Simulation summary

Within DFT (r2SCAN), diffusion of interstitial Zn in anatase titanium dioxide (doubly positive) (remark: this method missed its lab check) is found to have an energy barrier for migration in three dimensions of 0.64 eV.